compound; symmetry; system; theory; remark; result
ZrPtAl2; No. 62; -; r²SCAN; -; "NN Pt–Al separation 2.50 Å; NN Zr–Al separation 2.88 Å"
La2Fe2Si2B; No. 12; -; r²SCAN; -; "Drude plasma energy ħΩ_p 1.79 eV; root-mean-square Fermi velocity 2.55 ×10⁵ m/s; resistivity–mean free path product (ρλ) 42.9 ×10⁻¹⁶ Ω m²; min. plasma freq. 1.00 eV; maximum plasma energy ħω_p 2.33 eV; ρλ product along the best axis 26.7 ×10⁻¹⁶ Ω m²"
cubic ZrMo2(100)/orthorhombic InPO4(011) interface; -; -; r2SCAN+rVV10 with HSE06 band edges; this method failed a lab check: a barrier's change between two metals on one substrate; "n-SBH 0.74 eV; p-SBH 3.79 eV"
Ti4CuAg; No. 123; neutral Cu vacancy defect (VCu), copper chemical potential at its upper limit; r²SCAN; -; defect formation energy 1.3 eV
Ti(0001) on MoN(10−11) (δ-MoN structure); -; -; r2SCAN+rVV10; this method failed its lab check; "separation work 5.64 J m-2; effective work of adhesion min(W_sep, 2γ_metal) 4.81 J m-2; angle of contact 0 deg"
LiCa2Rh3; No. 166; -; r²SCAN; -; mean atomic volume 18 Å³ per atom
TaCN3; Pnma; -; r2SCAN+rVV10; -; "density 6.38 g/cm³; formation energy with respect to competing phases 43 meV per atom; cohesive energy (E_coh) 6.76 eV atom⁻¹"
tetragonal WSi2(001)/tetragonal Ba4Sb2O(001) stack; -; -; r2SCAN+rVV10; this method failed a lab check: work of separation; ideal work of separation (W_sep) 0.93 J m-2
InGe14Sb; No. 216; -; r²SCAN; -; mean atomic volume 24 Å³ per atom
MoGeSi; No. 123; -; PET-OMat-S (machine-learned potential); -; "Hill-averaged shear modulus G_H 141.7 GPa; VRH Young's modulus 335.5 GPa; elastic constant C11 326.5 GPa; elastic constant C12 112.3 GPa; elastic constant C13 81.11 GPa; elastic constant C33 389.2 GPa"
Ba2La4CuPtO10; No. 65; -; r2SCAN+U; -; "valence band edge splitting ΔE_v between spin channels 0.01 eV; spin splitting between the conduction band edges 1.02 eV"
K3Na3SnI8; No. 166; -; r2SCAN+rVV10; -; "EFG tensor eigenvalue V_zz for K -0.63 ×10²¹ V/m²; asymmetry parameter of the electric field gradient at K 0.17; K NQCC (absolute value) 0.921 MHz; highest K NQR frequency 0.463 MHz; EFG tensor eigenvalue V_zz for Na 0.068 ×10²¹ V/m²; asymmetry parameter of the electric field gradient at Na 0.04"